Computed values

Task: estimate the PBEsol, quasi-harmonic to first order, at constant pressure result for WO2 (tungsten dioxide) [P21, No. 4].
Answer: molar heat capacity Cp at 300 K using the PBEsol functional 54.6 J/(mol K)
In experiments on WO2 (P21/c), the heat capacity is 56.1 J/(mol K) (298 K).

Q: What does PBEsol, quasi-harmonic to first order, at constant pressure, with the electrons' part, if any give for CuSiY [P63/mmc, No. 194]?
A: The molar heat capacity Cp at 300 K using the PBEsol functional is 70.8 J/(mol K).

Q: What does PBEsol, quasi-harmonic to first order, at constant pressure, with the electrons' part, if any give for B2Co2Sm [I4/mmm, No. 139]?
A: The molar heat capacity Cp at 300 K using the PBEsol functional is 99.0 J/(mol K).

Q: What does PBEsol, quasi-harmonic to first order, at constant pressure, with the electrons' part, if any give for D024 Pt3Ti [P63/mmc, No. 194]?
A: The molar heat capacity Cp at 300 K using the PBEsol functional is 98.4 J/(mol K).